Computed values

Cu₃CrTe₄ (P4̄3m) by r²SCAN -> net magnetic moment 0.0 μB per atom
SrFePu₂N₄ (Cmcm) by r²SCAN -> net magnetic moment 0.0 μB per atom
ZrFe₄Au (F4̄3m) by r²SCAN -> net magnetic moment 1.5 μB per atom
Y₅Rh₂O₁₂ (C2/m) by r²SCAN -> net magnetic moment 0.2 μB per atom
CsTh₂As₂P (P3̄m1) by r2SCAN+rVV10 -> net magnetic moment 0.0 μB per atom
LiBa8Zn7As8F8 (I-4m2) by r2SCANh -> net magnetic moment 0.0 μB per atom
Na₂MnGe₂Se₆ (I4/mcm) by revTPSS (remark: in its own antiferromagnetic order) -> net magnetic moment 0.0 μB per atom
MgErIr₄ (F4̄3m) by HSE12s -> net magnetic moment 0.4 μB per atom
Fe3Co6Ni2Pd4 (Cm), Cm order with 67% unlike pairs by HSE06 -> net magnetic moment 1.6 μB per atom
RuMo₇(P₂O₇)₈ (P1̄) by r2SCAN+U (remark: the magnetic order is undecided) -> net magnetic moment 0.1 μB per atom
CrZr₃S₆ (R3̄) by r²SCAN -> net magnetic moment 0.0 μB per atom
Fe₂Pt₃Pd₂ (C2/m), magnetic configuration: parallel by LDA -> net magnetic moment 1.0 μB per atom
NaAc2FeO6 (Fm-3m) by HISS (remark: not the ground state) -> net magnetic moment 0.3 μB per atom
Hf₅NiPb₃ (P6₃/mcm) by r2SCAN+rVV10 -> net magnetic moment 0.0 μB per atom
Hg3Cd8SnS12 (P1) by HSEsol -> net magnetic moment 0.0 μB per atom
K₂NiCrSe₄ (Fddd) by r2SCAN+rVV10 -> net magnetic moment 0.0 μB per atom
Mg4MnSe5 (C2/m) by r²SCAN -> net magnetic moment 0.0 μB per atom
ZnNiSiO4 (Cmcm) by r2SCAN+U -> net magnetic moment 0.0 μB per atom
Ti₈FeSi₂ (Immm) by r²SCAN -> net magnetic moment 0.0 μB per atom
V2Pt2Se5Te3 (P3m1) by r2SCAN+SOC -> net magnetic moment 0.2 μB per atom
MgCoC (P4/nmm) by PBEsol -> net magnetic moment 0.0 μB per atom
TlNbO₂F₂ (P31m) by r2SCAN+rVV10 -> net magnetic moment 0.0 μB per atom
LiRe₂Al (F4̄3m) by r²SCAN -> net magnetic moment 0.0 μB per atom
Bi₂NiS₅ (P1̄) by r2SCAN+rVV10 -> net magnetic moment 0.1 μB per atom